When a neutral Pd-on-Mg antisite (14-fold site) in Mg4Pt2PdAg (R-3m) (32-atom cell) is calculated with DFT-r2SCAN, the density of electronic states g(E) within roughly 0.4 eV on either side of the Fermi level is 0.300 states/eV per atom.

When tin lead silicide (Sn<sub>5</sub>Pb<sub>3</sub>Si<sub>2</sub>) (Cm, monoclinic) is calculated with DFT-HSE06, the density of electronic states g(E) within roughly 0.2 eV on either side of the Fermi level is 0.067 states/eV per atom.

We ran DFT-r2SCAN on CuBeAlSi2S7 (P31) and found that its G-modulus is 27 GPa and its Young's modulus E is 67 GPa.

We ran DFT-r2SCAN on the V-Ru-Ir compound V<sub>4</sub>RuIr<sub>3</sub> (Pmc2<sub>1</sub>, orthorhombic) and found that its mean atoms-in-molecules (AIM) basin volume for V is 9.0 Å³, its mean atoms-in-molecules (AIM) basin volume for Ru is 16.5 Å³ and its mean atoms-in-molecules (AIM) basin volume for Ir is 18.8 Å³.